## Hf3P4V in P3m1, No. 156, using the Hf3TiP4 cell parameters
PBEsol results
lowest optical phonon at the zone centre (negative if imaginary): 86.27 cm⁻¹

## ORb2Se2Zn2 in C2/m, No. 12, uniaxial strain ∥ [100]: +2%, transverse dimensions constant
PBEsol results
lowest optical phonon at the zone centre (negative if imaginary): 65.77 cm⁻¹
mean electronic relative permittivity: 4.906
long-wavelength refractive index (mean over directions): 2.215

## AuIrLa in P-6m2, No. 187
GAM results
remark: doubtful: it relaxed to a cell whose proportions differ from the given one's by over 8%
lowest optical phonon at the zone centre (negative if imaginary): 63.59 cm⁻¹

## Au3Ni in P4/mmm, No. 123, ε_biax = -1.5% in the (001) plane
MACE-MPA-0 (machine-learned potential) results
lowest optical phonon at the zone centre (negative if imaginary): 55.73 cm⁻¹

## Rh2AgCu3 in P4/mmm
HSE06 results
remark: doubtful
lowest optical phonon at the zone centre (negative if imaginary): 75.77 cm⁻¹

## CdPb2Se3 in P-3m1
HSE06 results
lowest optical phonon at the zone centre (negative if imaginary): 38.48 cm⁻¹

## As2Mg4O in I4/mmm, No. 139
PBEsol results
lowest optical phonon at the zone centre (negative if imaginary): 117.0 cm⁻¹
mean electronic relative permittivity: 9.867
long-wavelength refractive index (mean over directions): 3.141

## orthorhombic perovskite yttrium indium oxide, (001) in-plane biaxial strain of +3%, no out-of-plane cell relaxation
CHGNet 0.3.0+D3(BJ) (machine-learned potential) results
lowest optical phonon at the zone centre (negative if imaginary): 74.93 cm⁻¹

## C3Si4Sn3 in R3m, No. 160, ε_biax = +2% in the (0001) plane
PBEsol results
lowest optical phonon at the zone centre (negative if imaginary): 37.69 cm⁻¹

## AgCuS4Tl2 in I-42m, No. 121
PBEsol results
lowest optical phonon at the zone centre (negative if imaginary): 42.82 cm⁻¹

## RuSi2 in P4/mmm, No. 123
r2SCAN results
lowest optical phonon at the zone centre (negative if imaginary): 208.3 cm⁻¹

## Sc2HfAg in P4/mmm
PBEsol results
lowest optical phonon at the zone centre (negative if imaginary): 89.58 cm⁻¹